HIO$_{6}$Sr$_{2}$ (P1); DFT-r2SCAN; m$_{e}$* (9° from [011]): 0.58 mₑ; m$_{e}$* (9° from [01−1]): 0.64 mₑ; electron effective mass at 11° from the normal to the bc plane: 0.74 mₑ
GaHg$_{2}$LiS$_{4}$ (I-42m); DFT-r2SCAN; electron effective mass in the ab plane: 0.18 mₑ; electron effective mass m$_{e}$* along the c direction: 0.21 mₑ
Sr4P2BrCl (P2/m); r²SCAN+rVV10; electron effective mass m$_{e}$* at 8° from the (001) normal: 0.46 mₑ; electron mass transverse to that direction: 0.47 mₑ
Cs$_{2}$NaP$_{2}$Sc (Ibam); r²SCAN+rVV10; electron effective mass m$_{e}$* along the c direction: 0.32 mₑ; effective electron mass in the a direction: 0.63 mₑ; effective electron mass in the b direction: 1.1 mₑ